DFT results

At the GGA-PBE level, monoclinic SrAu2Bi2 (space group P2_1/m, No. 11) shows a density of 10.35 g/cm³, an energy above competing phases of 11 meV/atom, a cohesive energy of 3.01 eV/atom and a states at Fermi level of 0.27 per eV per atom.
At the r²SCAN level, triclinic Na7Re2N7 (space group P-1, No. 2) shows a density of 3.69 g/cm³ and a cohesive energy of 3.86 eV/atom.
At the r²SCAN level, WC-type hafnium monosulfide shows a density of 10.21 g/cm³, a mean distance to the nearest neighbour of 2.605 Å, a lattice constant a of 3.393 Å, a lattice constant c of 3.435 Å and a mean distance from the Hf site to its 6 nearest neighbours of 2.605 Å. In the lab, HfS (P-6m2) shows a = 3.375, c = 3.435 Å (hexagonal).
At the r²SCAN level, trigonal LiPdAlF6 (space group P-31c, No. 163) shows a density of 4.32 g/cm³, an energy above competing phases of 0 meV/atom and a cohesive energy of 4.52 eV/atom.
At the r²SCAN+rVV10 level, CsKHgCl4 (space group Ama2) shows a density of 3.56 g/cm³, an energy above competing phases of 46 meV/atom and a cohesive energy of 2.78 eV/atom.
At the r²SCAN level, orthorhombic YFeAsN (space group Cmcm, No. 63) shows a density of 6.09 g/cm³, an energy above competing phases of 119 meV/atom, a cohesive energy of 5.02 eV/atom and a states at Fermi level of 0.16 per eV per atom.
At the r²SCAN level, CuBeAs (space group P4/nmm) shows a density of 5.82 g/cm³ and a cohesive energy of 3.56 eV/atom.
At the r²SCAN level, RhPdAl2 (space group P4/mmm) shows a density of 7.97 g/cm³, an energy above competing phases of 54 meV/atom, a cohesive energy of 5.17 eV/atom and a states at Fermi level of 0.41 per eV per atom.